Computed values

According to AM05, As1 Pb4 (space group I4/mmm) has a cell volume V (Z = 2) of 287.2 Å³ and a volume per atom of 28.72 Å³.

According to PBE, zinc blende AlAs has a cell volume V (8 atoms) of 187.9 Å³.

At the MACE-MPA-0 (machine-learned potential) level, Y2Cr2O3S3 (space group P-4m2) shows a cell volume V (Z = 1) of 170.1 Å³.

According to r2SCAN, Co12 P7 Ta2 (space group P-6) has a cell volume V (21 atoms) of 233.9 Å³ and a volume per atom of 11.14 Å³.

According to PET-MAD-S 1.6+D3(BJ) (machine-learned potential), Br3 Cl1 Ge2 La4 (space group Cm) has a cell volume V of 640.9 Å³, a number of atoms in the cell of 20 and a volume per atom of 32.05 Å³.

At the r2SCAN level, Ni2 Se1 Te1 (space group P-6m2) shows a cell volume V (4 atoms) of 70.20 Å³ and a volume per atom of 17.55 Å³.

According to r2SCAN, wolframite-type GaTaO4 (space group P2/c) has a cell volume V of 127.2 Å³ and a number of atoms in the cell of 12.

According to HSE06, tetragonal Pt2Si has a cell volume V of 91.98 Å³ and a number of atoms in the cell of 6.

According to PET-OMat-S (machine-learned potential), O6 Sn1 Sr2 Ti1 (space group Fm-3m) has a cell volume V (40 atoms) of 523.1 Å³.

According to HSE06, Ca1 Co1 Fe1 P2 (space group I-4m2) has a cell volume V of 135.7 Å³ and a number of formula units Z of 2.

According to r2SCAN, B7 Gd3 Mn1 (space group Cmcm) has a cell volume V of 517.0 Å³ and a number of atoms in the cell of 44.

At the HSE06+D3 level, C2 N4 O4 Te3 (space group C2/c) shows a cell volume V (Z = 4) of 981.5 Å³ and a volume per atom of 18.87 Å³.

According to PET-MAD-S 1.6 (machine-learned potential), Ta1 W1 (space group Cmmm) has a cell volume V (4 atoms) of 67.44 Å³.

At the r2SCAN level, F5 Ge1 K2 Na1 O1 (space group I4mm) shows a cell volume V of 275.4 Å³ and a number of formula units Z of 2.

According to r2SCAN+rVV10, Ag1 S1 (space group Pnnm) has a cell volume V (Z = 4) of 172.3 Å³.

At the LDA level, Mo3 N4 W1 (space group P-3m1) shows a cell volume V of 77.70 Å³ and a number of formula units Z of 1.

At the r2SCAN level, Al1 Ca2 Cu3 Zn4 (space group P-4m2) shows a cell volume V of 176.9 Å³, a number of formula units Z of 1 and a volume per atom of 17.69 Å³.

According to r2SCAN, Mo3CrAl2C2 (space group P3m1) has a cell volume V (Z = 1) of 101.4 Å³.

At the MEAM (force field) level, Mg2Y3 (space group P4/mmm) shows a cell volume V of 279.1 Å³ and a number of atoms in the cell of 10.

At the MACE-MPA-0 (machine-learned potential) level, Ca2CuO2Cl2 (space group I4/mmm) shows a cell volume V (14 atoms) of 237.2 Å³.

At the PET-OMat-S (machine-learned potential) level, Ga3 Ge1 (space group Pm-3m) shows a cell volume V of 76.46 Å³ and a number of formula units Z of 1.

At the r2SCAN level, Be1 Cu1 Sb1 (space group F-43m) shows a cell volume V of 191.5 Å³ and a number of atoms in the cell of 12.

At the r2SCAN+U level, Ac1 Fe2 O8 Pa1 (space group I-4m2) shows a cell volume V (24 atoms) of 351.6 Å³ and a volume per atom of 14.65 Å³.

At the r2SCAN level, Au9 Mn1 Ti2 (space group P4/mmm) shows a cell volume V (12 atoms) of 208.2 Å³.